First-principles data

## YTa$_2$Ru$_3$ (P4/mmm)
DFT-r2SCAN results
states at Fermi level with spin-orbit coupling: 0.30 per eV per atom
cohesive energy with spin-orbit coupling: 6.70 eV/atom

## Ba$_2$FeNbO$_6$ (P6$_3$/mmc), 600 K
r2SCAN+U results
lattice thermal conductivity: 1.9 W/(m K)
isotopically pure lattice thermal conductivity: 1.9 W/(m K)
lattice thermal conductivity in 100 nm grains: 1.7 W/(m K)
lattice thermal diffusivity: 0.67 mm²/s
isochoric heat capacity: 2.85 MJ/(m³ K)
heat capacity weighted anharmonic linewidth percent of frequency: 6.8

## (010)-oriented AlVO$_3$ surface (P-1), terminated by O over Al
r2SCAN+U results
calculated gap at face: 1.19 eV

## Tl$_3$PbCl$_5$ (P4$_1$)
r2SCAN+rVV10 and r2SCAN results
remark: signs depend on the cell's orientation
piezoelectric stress coefficient (e14): -0.08 C/m²
piezoelectric stress coefficient (e15): -0.32 C/m²
piezoelectric stress coefficient (e31): -0.05 C/m²
piezoelectric stress coefficient (e33): -0.66 C/m²

## PbZrO$_4$ (P2/c)
DFT-PBEsol results
formation energy: -2.15 eV/atom

## LiTi2Fe2Rh4Sn3 (I4/mmm)
DFT-r2SCAN results
volume: 14.8 Å³/atom

## Nb$_2$O$_3$ (R-3), hole transport
r2SCAN + SOC results
remark: The undoped crystal's own electrons and holes change the coefficient by 10 μV/K or more up to 10¹⁸ per cm³ at 300 K, up to 10²⁰ at 600 K and up to 10²⁰ at 900 K, and the second set's often at heavier doping and lower temperature too. Those values hang on the gap, and on giving electrons and holes the same relaxation time. r2SCAN usually makes a gap too narrow. HSE06 gives these bands a gap of 0.49 eV
Seebeck coefficient at 600 K (doping 1e+18 per cm³): 181 μV/K
Seebeck coefficient at 600 K (doping 1e+19 per cm³): 187 μV/K
Seebeck coefficient at 600 K (doping 1e+20 per cm³): 177 μV/K
Seebeck coefficient at 600 K (doping 1e+21 per cm³): 55 μV/K

## Tm$_2$CdS$_4$ (Fd-3m), single point on the r2SCAN geometry
HISS results
remark: 4f levels left out
calculated band gap: 2.64 eV
experiment: optical gap 2.4 eV (spinel, approximate, optical absorption)

## PtNi$_5$Sn$_2$ (I4/mmm)
PBEsol+DMFT results
largest lasting moment of a d shell in the paramagnet: 0.122 μB
largest instantaneous moment of a d shell: 0.988 μB
mass enhancement of the quasiparticles: 1.625

## La$_5$PdSe$_8$ (I-4)
r2SCAN+rVV10 shifted to the HSE06 gap results
calculated onset above band gap: 0.20 eV
onset of direct absorption at 10 per μm: 1.70 eV
direct absorption at 589 nm: 3.4 per μm
efficiency of an ideal solar cell 0.5 μm thick by direct absorption: 24.4 %

## AgBiSCl2 (Cmcm), Ni on Bi's site
r2SCAN with HSE06 band edges results
zero phonon line (hole capture at charge -2): 1.33 eV
relaxation energy (hole capture at charge -2): 0.54 eV
mean phonon energy (hole capture at charge -2): 10 meV
lower bound on the Huang Rhys factor (hole capture at charge -2): 53.9
classical barrier to nonradiative capture (hole capture at charge -2): 0.28 eV
emission peak if radiative (hole capture at charge -2): 0.78 eV

## KAuO$_2$(010)/Zn$_2$SnO$_4$(001) [spinel (100)] stack
r2SCAN+rVV10 with HSE06 band edges results
valence offset (film less substrate): -1.29 eV
conduction offset (film less substrate): -1.20 eV